Computed values

| Compound | Symmetry | Functional | E_hull [meV per atom] | Atomization energy per atom [eV/atom] | DOS at EF [per eV per atom] | γ_band [mJ/(mol K²)] | ρ [g cm⁻³] |
|---|---|---|---|---|---|---|---|
| Sr6Cr2RuO12 | C2/m | r2SCAN | 3 | 5.45 | 0.17 | 8.2 | 5.54 |